Calculated properties

formula; space group; functional; remark; result
trigonal Bi2Ag3Ba3Sb; P3m1; HSE06; -; volume of the unit cell (Z = 1) 298.4 Å³
tetragonal Fe2SrAs2; I4/mmm; r2SCAN+D3; -; "volume of the unit cell 195.3 Å³; number of formula units Z 2"
tetragonal SnAl2BaO6; P4/mmm; SevenNet-0 (machine-learned potential); -; "volume of the unit cell 112.3 Å³; number of atoms in the cell 10"
orthorhombic GaIn2Ag3Pd3Pt3; Cmm2; MS-B86bl; -; "volume of the unit cell 387.6 Å³; number of formula units Z 2; volume per atom 16.15 Å³"
orthorhombic CuAgS; Cmcm; PET-OMAD-S+D3(BJ) (machine-learned potential); doubtful: it relaxed to a cell whose proportions differ from the given one's by over 8%; "volume of the unit cell (12 atoms) 193.7 Å³; volume per atom 16.14 Å³"
CaLaSe2; P4/mmm; HSE06; -; "volume of the unit cell 109.0 Å³; number of atoms in the cell 4"
MoN; P63/mmc; PBE; -; volume of the unit cell (8 atoms) 80.71 Å³
trigonal PtOs2B; P-3m1; r2SCAN; -; volume of the unit cell (8 atoms) 100.6 Å³